Computed values

Li<sub>2</sub>SrI<sub>4</sub> (C2/m) / r2SCAN+rVV10 shifted to the HSE06 gap / refractive index at 589 nm at 26° to the c axis: 1.88 / refractive index for 589 nm light polarised at an angle of 13° to the a-axis: 1.89 / n<sub>b</sub>(589 nm): 1.90
GdCrBr<sub>6</sub> (C2) / r2SCAN+U+rVV10 shifted to the HSE06 gap / principal refractive index at 589 nm (axis nearly normal to the ab plane): 2.05 / refractive index for 589 nm light polarised at an angle of 4° to the a-axis: 2.10 / n<sub>b</sub>(589 nm): 2.10
HgPbP<sub>14</sub> (Pnma) / r2SCAN shifted to the HSE06 gap / n<sub>a</sub>(589 nm): 3.46 / n<sub>b</sub>(589 nm): 3.81 / refractive index n<sub>c</sub> at 589 nm: 3.68
RbTlCl<sub>2</sub> (P4/mmm) / r2SCAN+rVV10 shifted to the HSE06 gap / n(E ⊥ c) at 589 nm: 2.04 / refractive index n<sub>c</sub> at 589 nm: 2.05
Cs2CuCl5 (I4mm) / r2SCAN+rVV10 shifted to the HSE06 gap / n(E ⊥ c) at 589 nm: 1.16 / refractive index n<sub>c</sub> at 589 nm: 0.75
LaHoPdSe<sub>3</sub> (P2<sub>1</sub>/m) / r2SCAN shifted to the HSE06 gap / refractive index for 589 nm light polarised at an angle of 39° to the a-axis: 3.23 / n<sub>b</sub>(589 nm): 3.51 / refractive index at 589 nm at 25° to the c axis: 3.73
TlAuSnS3 (P21/m) / r2SCAN+rVV10 shifted to the HSE06 gap / n<sub>b</sub>(589 nm): 3.27 / refractive index at 589 nm at 53° to the c axis: 3.38 / refractive index for 589 nm light polarised at an angle of 32° to the a-axis: 3.66
Ba<sub>3</sub>CeU<sub>2</sub>O<sub>9</sub> (P3m1) / r2SCAN+U shifted to the HSE06 gap / n(E ⊥ c) at 589 nm: 2.15 / refractive index n<sub>c</sub> at 589 nm: 2.09
RbPuCl<sub>5</sub> (C2/c) / r2SCAN+rVV10 shifted to the HSE06 gap / refractive index for 589 nm light polarised at an angle of 30° to the a-axis: 1.81 / refractive index at 589 nm at 55° to the c axis: 1.87 / n<sub>b</sub>(589 nm): 1.91
Na<sub>2</sub>Li<sub>2</sub>CoTeO<sub>6</sub> (C2) / r2SCAN+U shifted to the HSE06 gap / principal refractive index at 589 nm (axis nearly normal to the ab plane): 1.78 / refractive index for 589 nm light polarised at an angle of 3° to the a-axis: 1.83 / n<sub>b</sub>(589 nm): 1.84
K<sub>3</sub>Ca<sub>2</sub>H<sub>7</sub> (I4/mmm) / r2SCAN shifted to the HSE06 gap / n(E ⊥ c) at 589 nm: 1.68 / refractive index n<sub>c</sub> at 589 nm: 1.67
TbTeI (Pmmn) / r2SCAN+rVV10 shifted to the HSE06 gap / n<sub>a</sub>(589 nm): 2.76 / n<sub>b</sub>(589 nm): 3.00 / refractive index n<sub>c</sub> at 589 nm: 2.56
Cs<sub>2</sub>HfMo<sub>3</sub>O<sub>12</sub> (C2/c) / r2SCAN shifted to the HSE06 gap / refractive index n<sub>c</sub> at 589 nm: 1.84 / n<sub>b</sub>(589 nm): 1.88 / RI (589 nm, ⊥ bc plane): 1.90
Ca2MnSnCl8 (P2/m) / r2SCAN+U+rVV10 shifted to the HSE06 gap / refractive index for 589 nm light polarised at an angle of 39° to the a-axis: 1.87 / refractive index at 589 nm at 38° to the c axis: 1.90 / n<sub>b</sub>(589 nm): 1.94
NaTl<sub>2</sub>PaSe<sub>4</sub> (P2/m) / r2SCAN shifted to the HSE06 gap+SOC / refractive index for 589 nm light polarised at an angle of 28° to the a-axis: 2.81 / n<sub>b</sub>(589 nm): 3.00 / refractive index at 589 nm at 11° to the c axis: 3.37
HoErGeBr<sub>2</sub> (P3m1) / r2SCAN+rVV10 shifted to the HSE06 gap / n(E ⊥ c) at 589 nm: 2.45 / refractive index n<sub>c</sub> at 589 nm: 3.07